{"formula": "Tl2SiSe3", "sg": "P-1, triclinic", "xc": "r²SCAN", "mean electronic permittivity": 7.50, "mean static permittivity": 19.6, "mean polar phonon [meV]": 13, "mean phonon [meV]": 17}
{"formula": "Ba3SnO4", "sg": "Pmn21, orthorhombic", "xc": "r²SCAN", "mean electronic permittivity": 4.57}
{"formula": "SrNiC2", "sg": "Amm2, orthorhombic", "xc": "r²SCAN", "mean electronic permittivity": 10.92}